DFT results

Y3Cu5 (space group Cmcm) | r2SCAN | volume of the unit cell: 610.9 Å³ | number of atoms in the cell: 32
MgZnO₂ (space group P3m1, trigonal) | PBE | volume of the unit cell: 49.06 Å³ | number of formula units Z: 1
Ba₂CoGa (space group R3m, rhombohedral) | HSE06 | volume of the unit cell (hexagonal axes, Z = 3): 428.6 Å³
anti-CdI2-type ditungsten carbide | PBEsol | volume of the unit cell (3 atoms): 37.00 Å³
Zr₄CoAg (space group P4/mmm, tetragonal) | EAM (force field) | volume of the unit cell: 119.2 Å³ | number of atoms in the cell: 6 | volume per atom: 19.86 Å³
ZnSb₂Te (space group R3m, rhombohedral) | vdW-DF2 | volume of the unit cell (hexagonal axes): 444.5 Å³ | number of atoms in the cell: 12
Zr₂CN (space group Pnnm, orthorhombic) | r2SCAN+SOC | volume of the unit cell (Z = 2): 100.6 Å³
aluminum telluride (Al₂Te₃) (space group I4₁md, tetragonal) | MS1 | volume of the unit cell (Z = 4): 733.4 Å³ | volume per atom: 36.67 Å³
magnesium ferrite (MgFe₂O₄) (space group Imma, orthorhombic) | r2SCAN | volume of the unit cell (Z = 4): 291.5 Å³
Ga7P5As2 (space group R3m) | HSE06 | volume of the unit cell (hexagonal axes, 42 atoms): 886.2 Å³
ZrIn₂ (space group Fddd, orthorhombic) | MACE-MPA-0 (machine-learned potential) | volume of the unit cell: 560.4 Å³ | number of formula units Z: 8 | volume per atom: 23.35 Å³
LuGaO₃ (space group R3̄c, rhombohedral) | PBEsol | volume of the unit cell (hexagonal axes, 30 atoms): 321.2 Å³